Compound	Symmetry	Theory	Colour CIELAB (L*)	Colour CIELAB (a*)	Colour CIELAB (b*)	Colour CIELAB (C*)
ScRh6Sn4	P-6m2	DFT-r2SCAN	77	5	2	5
YScPd4Al2	P-6m2	DFT-r2SCAN	70	19	-2	19